Formula & Space group & Functional & Remark & Result \\
\hline
La2AuGe3 & C2/m & DFT-r2SCAN & - & volume of the unit cell (Z = 4) 573.6 Å³; volume per atom 23.90 Å³ \\
RuSn₈ & P-62m, No. 189 & r2SCAN+rVV10 & - & volume of the conventional unit cell 225.8 Å³; number of atoms in the cell 9 \\
MoReS₄ & P-6m2, No. 187 & PBE+D3(BJ) & - & unit cell volume (Z = 1) 102.1 Å³ \\
SrLaAlTiO₆ & P4mm, No. 99 & DFT-HSE06 & - & cell volume 113.4 Å³; number of atoms in the cell 10 \\
SnBiTe₃ & R-3, No. 148 & PBEsol+D3(BJ) & - & unit cell volume (hexagonal axes) 956.9 Å³; number of atoms in the cell 30; volume per atom 31.90 Å³ \\
Ag₂In & Cmcm, No. 63 & HSEsol & - & unit-cell volume (Z = 4) 220.2 Å³; volume per atom 18.35 Å³ \\
WAu & Pm-3m, No. 221 & DFT-PBEsol & - & unit cell volume (Z = 1) 32.53 Å³ \\
MoSeTe & P-3m1, No. 164 & rVV10 & - & conventional cell volume (6 atoms) 143.0 Å³ \\
NiCuZn₂ & P4/mmm, No. 123 & DFT-r2SCAN & - & conventional cell volume 47.96 Å³; number of atoms in the cell 4 \\
Ca5Y2O8 & C2/m & DFT-r2SCAN & - & unit-cell volume 441.9 Å³; number of atoms in the cell 30 \\
SnWTe₄ & P3m1, No. 156 & r2SCAN+rVV10 & - & volume of the unit cell 177.4 Å³; number of atoms in the cell 6 \\
As2S3 & C2/m & r2SCAN+D3(BJ) & - & unit cell volume (20 atoms) 431.9 Å³; volume per atom 21.60 Å³ \\
LaNiGe₃ & I4mm, No. 107 & DFT-r2SCAN & - & cell volume V (Z = 2) 187.4 Å³; volume per atom 18.74 Å³ \\
Fe15Co12Cu2Ga3 & P4/mmm & DFT-r2SCAN & - & cell volume (Z = 1) 371.2 Å³; volume per atom 11.60 Å³ \\
fcc La & - & DFT-r2SCAN & - & unit-cell volume (4 atoms) 147.7 Å³ \\
Ba₈RhAu₂Ga & Cmmm, No. 65 & DFT-r2SCAN & - & volume of the unit cell (Z = 2) 1152 Å³ \\
Bi3MgZn2O8 & P-1 & DFT-r2SCAN & - & cell volume V 203.7 Å³; number of formula units Z 1 \\
Zn₂NiO₃ & P-3m1, No. 164 & DFT-PBEsol & - & unit cell volume 56.80 Å³; number of formula units Z 1 \\
AgGaSe₂ & Ama2, No. 40 & MACE-MPA-0 (machine-learned potential) & - & volume of the conventional unit cell 837.2 Å³; number of atoms in the cell 32 \\
Ba4PtP & P2/m & SevenNet-0 (machine-learned potential) & - & conventional cell volume 312.1 Å³; number of formula units Z 1 \\
Ir₃Si & Pm-3m, No. 221 & MACE-MPA-0 (machine-learned potential) & - & conventional cell volume (Z = 1) 56.06 Å³; volume per atom 14.01 Å³ \\
InGa₃As₃Sb & Cm, No. 8 & SevenNet-l3i5+D3(BJ) (machine-learned potential) & - & volume of the conventional unit cell 409.9 Å³; number of formula units Z 2 \\
RbMn₃O₆ & C2/m, No. 12 & r2SCAN+U & - & volume of the conventional unit cell (20 atoms) 298.2 Å³ \\
rock-salt NaCl & - & CHGNet 0.3.0 (machine-learned potential) & - & unit cell volume 184.8 Å³; number of atoms in the cell 8 \\
YAuSi & P6₃mc, No. 186 & DFT-PBE & - & unit cell volume 124.5 Å³; number of formula units Z 2; volume per atom 20.75 Å³ \\
VO2 & Fm-3m & DFT-PBEsol & - & conventional cell volume (12 atoms) 103.6 Å³ \\
Nb3FeAl2C & Fd-3m & DFT-PBE & - & cell volume V 1581 Å³; number of formula units Z 16 \\
B2 ZrCo & Pm-3m & DFT-HSE06 & not the ground state & conventional cell volume 34.08 Å³; number of atoms in the cell 2 \\
Si14CP12H4 & Cm & DFT-r2SCAN & - & volume of the unit cell 1380 Å³; number of atoms in the cell 62 \\
ZrNbGe & P4/nmm, No. 129 & DFT-r2SCAN & - & volume of the unit cell (6 atoms) 112.2 Å³; volume per atom 18.70 Å³ \\
ScAsS₂ & C2/c, No. 15 & SevenNet-0 (machine-learned potential) & doubtful: it relaxed to a cell whose proportions differ from the given one's by over 8% & unit cell volume 341.9 Å³; number of atoms in the cell 16 \\
SrHfO3 & Cmcm & DFT-PBEsol & - & unit-cell volume (40 atoms) 540.4 Å³ \\